We ran hybrid DFT (HSE06) on C16H12N8S2 (P-1) and found that its theoretical band-gap energy is 2.78 eV. When the (10-17) surface of ZnSc9N10 (R3m) is calculated with DFT (r2SCAN), the specific surface energy is 2.46 J m-2.